First-principles data

Calculations on antisite palladium on the sodium sublattice in Na₂PdP₂O₇ (C2/c) with r²SCAN with HSE06 band edges yield an unpaired-spin count for q = 0 of 1. With r²SCAN+rVV10 with HSE06 band edges, we obtain for the germanium vacancy in InGeSe (R-3m) an unpaired-spin count for q = 0 of 0.00, an unpaired-spin count for q = -1 of 1 and an unpaired-spin count for q = -2 of 0.00. Calculations on an aluminum-on-titanium substitution in TiSn₉O₂₀ (C2/m) with r²SCAN with HSE06 band edges (remark: further charges may be stable) yield an unpaired-spin count for q = 0 of 1 and an unpaired-spin count for q = -1 of 0.00. With r²SCAN+rVV10 with HSE06 band edges, we obtain for a niobium-on-hafnium substitution in Ba₂HfSe₂S₂ (I4/mmm) (remark: further charges may be stable) an unpaired-spin count for q = +1 of 0.00 and an unpaired-spin count for q = 0 of 1. With r²SCAN+rVV10 with HSE06 band edges, we obtain for the selenium vacancy in ordered W₀.₅Mo₀.₅SeS (P-6m2) an unpaired-spin count for q = 0 of 0.00 and an unpaired-spin count for q = -1 of 1. With r²SCAN with HSE06 band edges, we obtain for the gallium vacancy in AgCd₂GaS₄ (I-42m) (remark: further charges may be stable) an unpaired-spin count for q = +3 of 0.00, an unpaired-spin count for q = +2 of 1, an unpaired-spin count for q = +1 of 0.00, an unpaired-spin count for q = 0 of 1, an unpaired-spin count for q = -1 of 0.00 and an unpaired-spin count for q = -2 of 1. Calculations on a substitutional sulfur atom in diamond-cubic germanium (Fd-3m) with r²SCAN with HSE06 band edges (remark: further charges may be stable) yield an unpaired-spin count for q = +2 of 0.00, an unpaired-spin count for q = +1 of 1, an unpaired-spin count for q = 0 of 0.00 and an unpaired-spin count for q = -2 of 0.00. Calculations on the cadmium vacancy in BeCdSi₂P₄ (I-4) with r²SCAN with HSE06 band edges yield an unpaired-spin count for q = -1 of 1 and an unpaired-spin count for q = -2 of 0.00. Calculations on a manganese-on-yttrium substitution in YAl₃N₄ (Cm) with r²SCAN with HSE06 band edges (remark: Its formation energy is below zero at every Fermi level, so either the crystal takes up this defect in bulk, or a competing phase that would limit it isn't listed) yield an unpaired-spin count for q = +2 of 2, an unpaired-spin count for q = +1 of 3, an unpaired-spin count for q = 0 of 4 and an unpaired-spin count for q = -1 of 5. Calculations on interstitial oxygen in Sm(SeO₃)Cl (Pnma) with r²SCAN with HSE06 band edges (remark: further charges may be stable) yield an unpaired-spin count for q = +2 of 2, an unpaired-spin count for q = 0 of 0.00, an unpaired-spin count for q = -1 of 1 and an unpaired-spin count for q = -2 of 0.00. With r²SCAN with HSE06 band edges, we obtain for Co on Sn's site in BaSn2O3 (C2/c) (remark: further charges may be stable) an unpaired-spin count for q = 0 of 3 and an unpaired-spin count for q = -1 of 2. Calculations on the aluminum vacancy in orthorhombic perovskite scandium aluminate with r²SCAN with HSE06 band edges yield an unpaired-spin count for q = +3 of 0.00, an unpaired-spin count for q = +1 of 0.00, an unpaired-spin count for q = -2 of 1 and an unpaired-spin count for q = -3 of 0.00. With r²SCAN with HSE06 band edges, we obtain for a fluorine-on-oxygen substitution in CaZr₂TeO₈ (Cmmm) (Wyckoff position 4i (0, 0.32, 0)) an unpaired-spin count for q = +1 of 0.00, an unpaired-spin count for q = 0 of 1 and an unpaired-spin count for q = -1 of 0.00. With r²SCAN with HSE06 band edges, we obtain for interstitial O in SrCu2O2 (I41/amd) an unpaired-spin count for q = 0 of 0.00, an unpaired-spin count for q = -1 of 1 and an unpaired-spin count for q = -2 of 0.00. With r²SCAN+rVV10 with HSE06 band edges, we obtain for S on Ge's site in beta-GeS2 (P21/c) (site 4e at 0.34 0.5 0.7) (remark: further charges may be stable) an unpaired-spin count for q = +1 of 1, an unpaired-spin count for q = 0 of 0.00 and an unpaired-spin count for q = -2 of 0.00. With r²SCAN with HSE06 band edges, we obtain for the hydrogen vacancy in α-potassium bifluoride an unpaired-spin count for q = +1 of 0.00, an unpaired-spin count for q = 0 of 1 and an unpaired-spin count for q = -1 of 0.00.